DFT results

1. 10^18.8 cm⁻³ Na-doped SnS from growth at 700 °C and anion share 1: VASP (PBEsol with hybrid band edges) log10 p (cm^-3) 19.88, acceptor energy level 0.00140 eV, log₁₀ of the concentration of compensating charges in cm⁻³ 14.68, dopant supersaturation -0.539 eV